TlLaSiS4 in #4
functional: r²SCAN+rVV10 shifted to the HSE06 gap
refractive index at long wavelengths: 2.39
electronic permittivity: 5.71
refractive index at 589 nm: 2.51
birefringence at long wavelengths: 0.042
birefringence at 589 nm: 0.047
Abbe number: 16